Calculated properties

With MACE-MPA-0 (machine-learned potential), we obtain for CdHgSSe (P3m1, No. 156) a cell volume V of 114.5 Å³ and a number of formula units Z of 1.
With r2SCAN, we obtain for Pt3Sc2Ti (Immm, No. 71) a cell volume V (12 atoms) of 210.6 Å³.
With r2SCAN, we obtain for MgS4SiTl2 (I-42m, No. 121) a cell volume (16 atoms) of 387.6 Å³.
With r2SCAN, we obtain for Fe5Ni (Cmmm, No. 65) a volume of the unit cell of 139.4 Å³ and a number of atoms in the cell of 12.
With r2SCAN, we obtain for SnSiGe2 (Pmn21) a unit-cell volume (8 atoms) of 197.8 Å³.
With r2SCAN, we obtain for Au2PdV3 (Pmmn, No. 59) a volume of the conventional unit cell (12 atoms) of 185.6 Å³ and a volume per atom of 15.47 Å³.
With revPBE, we obtain for CoNiV6 (Pm-3, No. 200) a unit cell volume (Z = 1) of 103.2 Å³.
With PBE, we obtain for CaF2-type nickel disilicide a unit cell volume (12 atoms) of 161.3 Å³.
With SevenNet-0 (machine-learned potential), we obtain for Cu2Sb2Sr (P4/nmm, No. 129) a unit cell volume (Z = 2) of 227.2 Å³.
Calculations on Br12Pb7Te (R-3, No. 148) with r2SCAN+rVV10 yield a unit-cell volume (hexagonal axes, Z = 3) of 2280 Å³.
With PBEsol, we obtain for CuIn5Se8 (F-43m, No. 216) a cell volume of 1404 Å³ and a number of formula units Z of 4.
With r2SCAN, we obtain for F6FrRu (R-3m, No. 166) a unit cell volume (hexagonal axes) of 464.8 Å³ and a number of atoms in the cell of 24.